DFT results

HoAuSn (F-43m), electrons
functional: r²SCAN + spin-orbit coupling
remark: The undoped crystal's own electrons and holes change the coefficient by 10 μV/K or more up to 10²⁰ per cm³ at 300 K, up to 10²⁰ at 600 K and up to 10²⁰ at 900 K, and the second set's often at heavier doping and lower temperature too. Those values hang on the overlap, and on giving electrons and holes the same relaxation time. r2SCAN can close a real gap. In the DFT code and without spin-orbit coupling, HSE06 gives these bands a gap of 0.21 eV
highest power factor normalised by the relaxation time at 300 K: 12 ×10¹⁰ W/(m K² s)
highest power factor normalised by the relaxation time at 600 K: 33 ×10¹⁰ W/(m K² s)
highest power factor normalised by the relaxation time at 900 K: 57 ×10¹⁰ W/(m K² s)

Rb3Na2SiP3 (Cmce)
functional: DD-RSH-CAM with spin-orbit coupling
calculated bandgap energy: 2.29 eV

YAu2GaAl (P4/nmm)
functional: DFT-r2SCAN
ΔEf: -0.72 eV/atom

monolayer zirconium triselenide supported on silver (100)
functional: r²SCAN+rVV10
remark: the sheet didn't stay whole
energy per unit area to separate the interface into unrelaxed slabs: 1.25 J/m²
height of the monolayer above the substrate surface: 2.51 angstrom
work function Φ of the contact: 4.29 eV
shift of the vacuum level caused by the 2D overlayer: 0.659 eV

MnIr7 (Fm-3m), Mössbauer signal from 193Ir nuclei
functional: DFT-r2SCAN
average isomer shift relative to Ir metal: 0.21 mm/s

LaRuAl4Si2 (P4/mmm)
functional: DFT-r2SCAN
interband part of Im ε(ω) at a photon energy of 3 eV: 17
interband part of Im ε(ω) at a photon energy of 5 eV: 9.4

BaGeTeO6 (P-6c2), Te_i
functional: r²SCAN with HSE06 band edges
zero-phonon line energy E_ZPL for capture of a hole by the defect with charge +1: 2.92 eV
E_rel (h⁺ capture at q = +1): 1.82 eV
average phonon energy ⟨ħω⟩ for hole trapping at a defect of charge +1: 32 meV
classical hole capture barrier from the configuration coordinate diagram (initial charge +1): 0.17 eV
PL band maximum ħω_max for radiative capture of a VBM hole in charge state +1: 1.10 eV
full width at half maximum of the emission band at 300 K for hole capture at charge +1: 0.77 eV

Nb5CN4 (R-3m), at 3 gigapascals
functional: DFT-PBEsol
remark: doubtful
density of states within about 0.2 eV of the Fermi energy: 0.477 states/eV per atom

CdZr2Al (P4/mmm)
functional: DFT (LDA)
softest optical mode frequency at q = 0 (negative if unstable): 105.2 cm⁻¹

rhombohedral GeTe, Zn_i, at the allowed chemical potentials that minimize its formation energy
functional: r²SCAN+rVV10 with HSE06 band edges
charge-state +2 formation energy (EF at the VB maximum): 1.88 eV

BaCa3Pt (P-1)
functional: r²SCAN+rVV10
mean Bader atomic volume of barium: 42.4 Å3
mean Bader atomic volume of calcium: 32.3 Å3
mean Bader atomic volume of platinum: 62.1 Å3

ZrIr2Zn (P4/mmm)
functional: DFT-r2SCAN
bare intraband plasma frequency ħω_p: 4.03 eV
lowest unscreened intraband plasma energy over electric-field directions: 3.79 eV
energy of the lowest plasmon mode: 14.34 eV
solar-weighted absorptance of an optically thick sample: 45 %
daylight transmittance of a 10 nm film: 16 %
width of the hyperbolic region: 0.00 eV

Pr3Sn5 (Cmcm), (111) surface
functional: DFT-r2SCAN
WF: 3.96 eV

Sc4As3Se (Cmmm), (201) surface, Sc4As3Se termination above Sc4As3Se
functional: DFT-r2SCAN
surface energy: 0.67 J/m²

BaZrTeO6 (P-31c)
functional: Boltzmann equation in r²SCAN
off-diagonal fraction κOD/κL at 300 K (BTE, r2SCAN): 5.75 %
max/min LTC anisotropy at 300 K (DFT-r2SCAN + BTE): 1.62
r2SCAN BTE phonon thermal conductivity κph in the direction of poorest heat conduction at 300 K: 2.78 W m-1 K-1
mean phonon Γ/ω at 300 K (r2SCAN BTE): 1.45 %
κl,avg at T = 300 K (r²SCAN): 3.93 W m-1 K-1

SrMg2Hf2O7 (I4/mmm)
functional: DFT-HSE06
calculated minimum vertical band gap: 5.831 eV

ZnNiP2O7 (P-1)
functional: DFT-HSE06
calculated bandgap energy: 5.08 eV

Co2RuAl3 (P4/mmm)
functional: DFT-r2SCAN
L*: 75
a*: 1
CIELAB b*: 8
CIELAB chroma: 9

Rh2FeAl (P4/mmm)
functional: DFT-r2SCAN
interband part of Im ε(ω) at a photon energy of 0.5 eV: 24
interband part of Im ε(ω) at a photon energy of 0.75 eV: 22
interband part of Im ε(ω) at a photon energy of 1 eV: 19
interband part of Im ε(ω) at a photon energy of 1.25 eV: 17
interband part of Im ε(ω) at a photon energy of 1.5 eV: 24
interband part of Im ε(ω) at a photon energy of 2 eV: 20

Po2Bi2S, two-dimensional crystal, 2L, parallel, top-layer Po over bottom-layer Bi
functional: LDA (VWN)
calculated bandgap energy: 0.36 eV

La8PdAl2 (C2/m)
functional: DFT-r2SCAN
stiffness matrix element C44: 22.8 GPa
stiffness matrix element C55: 9.7 GPa
stiffness matrix element C66: 21.5 GPa
stiffness matrix element C15: -4.0 GPa
stiffness matrix element C25: 3.1 GPa
stiffness matrix element C35: -6.4 GPa

Fe4Ni5 (I4/mmm)
functional: DFT-r2SCAN
N_3d(EF) of Fe in states/(eV·Fe atom): 1.07
N_3d(EF) of Ni in states/(eV·Ni atom): 0.72

Ni3Ir (R-3m)
functional: DFT-r2SCAN
abs(m_spin) on Ni (SOC): 0.87 Bohr magnetons
abs(m_spin) on Ir (SOC): 0.36 Bohr magnetons
net spin moment with SOC: 2.77 μB per formula unit

V3WAl2C2 (P3m1), (11-20) surface, 4.4 Å slab
functional: DFT-r2SCAN
density of states within about 0.2 eV of the Fermi energy: 0.421 states/eV per atom

SnGe2Se3 (P3m1)
functional: r²SCAN+rVV10
remark: without LO-TO splitting
highest optical phonon frequency at Γ: 202 cm⁻¹

Hf4CuP (P4/mcc), neutral V_Hf, Hf-rich conditions
functional: DFT-r2SCAN
unrelaxed defect formation energy: 3.58 eV
net moment change: 0.0 Bohr magnetons

RbBaCrH6 (F-43m)
functional: DFT-r2SCAN
largest spin magnetic moment in an atom-centered sphere: 2.12 Bohr magnetons

HgZn5S3Se3 (P3m1)
functional: DFT-PBEsol
softest optical mode frequency at q = 0 (negative if unstable): 24.66 cm⁻¹

Ti6MoWCo4 (I4/mmm)
functional: EAM (force field)
remark: without LO-TO splitting
highest optical phonon frequency at Γ: 296 cm⁻¹

A15 Nb3Au
functional: DFT-r2SCAN
cell length a: 5.213 angstrom
experiment: a = 5.21 Å (A15)

Zn2GaPN4 (I-4), H_i
functional: DFT-HSE06
ε(−/+) − Ev: 3.09 eV
Ec − ε(−/+): 0.79 eV

Pt5CuAg2 (I4/mmm)
functional: DFT-r2SCAN
G: 56.8 GPa
modulus of elasticity: 156 GPa
Poisson's ratio: 0.37
volumetric mass density: 17 g/cm^3
bulk modulus −V(∂P/∂V): 198 GPa
universal anisotropy index A^U: 0.63